| crystal | space group | method | real permittivity ε′ at 633 nm | imaginary part of the dielectric function at 633 nm |
|---|---|---|---|---|
| Y5Ru4Zn | P4/mmm | DFT (r2SCAN) | -1.6 | 14 |
| ThCr2Si2-type SmCo2P2 | - | DFT (r2SCAN) | 4.2 | 17 |
| LaPt5Sn2 | Immm, #71 | DFT (r2SCAN) | -4.5 | 20 |
| ScNiRuAl | Pmmm, #47 | DFT (r2SCAN) | -2.4 | 20 |
| Pd7AgSe2 | I4/mmm, #139 | DFT (r2SCAN) | -3.5 | 21 |
| YGa3Al2 | C2/c, #15 | DFT (r2SCAN) | -11 | 37 |
| TaCo2Rh | P4/mmm, #123 | DFT (r2SCAN) | 24 | 44 |
| L21 Mn2VSi | - | DFT (r2SCAN) | 27 | 35 |
| Rh2ZnAl8 | C2/m, #12 | DFT (r2SCAN) | 2.0 | 32 |
| SrAu4GaAl8 | P4mm, #99 | DFT (r2SCAN) | -3.5 | 6.9 |
| Sc2HfCo | Pnma, #62 | DFT (r2SCAN) | 1.6 | 22 |
| La2Ni2AsP | P-6m2 | DFT (r2SCAN) | 8.4 | 16 |
| Ca2GeSi | Amm2, #38 | DFT (r2SCAN) | 13 | 6.2 |
| Ti4CuZn3 | P4/mmm, #123 | DFT (r2SCAN) | 0.88 | 17 |
| HfZr3In2C2 | P3m1, #156 | DFT (r2SCAN) | 5.1 | 18 |
| MoNiPdPt | P4mm | DFT (r2SCAN) | -8.7 | 28 |